DFT results

gallium iridium selenide (GaIrSe₃) in #62 by r²SCAN => optical dielectric constant 8.41, ε_ionic 1.72, refr. index 2.90, double refraction 0.483, reflectance R (hν < Eg) 0.237, electronic polarizability volume 20.9 Å³ per formula unit
VCoPd intermetallic in #107 by PBEsol+DMFT at 600 K with a fixed double counting => magnetic-ion share of the DMFT DOS at the gap edge where that share is smaller (0 if gapless or if a wide band sets the gap) 0.00 %
InSeF in #12, electrons by HSE06 + SOC => thermopower at 900 K for a doping level of 1e+18 cm⁻³ -463 μV/K, thermopower at 900 K for a doping level of 1e+19 cm⁻³ -269 μV/K, thermopower at 900 K for a doping level of 1e+20 cm⁻³ -106 μV/K
SnPtS₃Se in #8 by MS-PBEl => CBM effective mass 0.50 m₀
YSAG (Y₃Sc₂Al₃O₁₂) by GGA-PBEsol => lattice constant a 12.290 Å; vs lab value: a = 12.324 Å
Y2SnTe4 in Cm by r²SCAN => CBM effective mass 0.38 m₀
Cd₂GeSiP₄ in #82, neutral vacant Ge site, Ge-rich by r²SCAN (remark: ends as P on Ge's site beside a vacancy of P) => change in net magnetic moment 0.0 μ_B
Rb₂ZnGeS₄ in #70 by r2SCAN+rVV10 => Vzz(S) 12.3 ×10²¹ V/m², asymmetry parameter of the electric field gradient at S 0.74, magnitude of e²qQ/h at the S site 20.6 MHz, highest NQR transition frequency for S 11.2 MHz
BaLa₃ intermetallic in #123 by r²SCAN => mean atomic volume 43.9 Å³ per atom
CsPu(SO₄)₂ in #148 by r2SCAN+U => average Bader volume per Cs atom 36.7 Å^3, average Bader volume per Pu atom 19.2 Å^3, average Bader volume per S atom 3.6 Å^3, average Bader volume per O atom 17.4 Å^3
TiAlSb in I4/mmm by r²SCAN => Ti 3d PDOS per atom integrated over occupied states 3.1, occupied Ti 3d band centre relative to EF -1.93 eV, Al 3p PDOS per atom integrated over occupied states 2.1, Sb 5s PDOS per atom integrated over occupied states 1.5, occupied Sb 5s band centre relative to EF -10.45 eV, Sb 5p PDOS per atom integrated over occupied states 3.5
PaOI₂ in #160 by HSE => theoretical lowest direct bandgap 1.82 eV
Ge₃N₄(101̄0) covered by Pt(110) by r2SCAN+rVV10 (remark: this method failed a lab check: work of separation) => W_sep 2.81 J m⁻²
yttrium indium tungsten oxide (YInWO₆) in #102 by r²SCAN => highest polar longitudinal optical phonon frequency 834 1/cm
Sc₅Si₂Te₂ in #64 by r²SCAN => local magnetic moment on Si -0.03 μ_B
indium nickel aluminum germanide (In₃NiAl₃Ge₂) in #189 by r²SCAN => density of states N(E) averaged over approximately EF ± 0.2 eV 0.325 states/eV per atom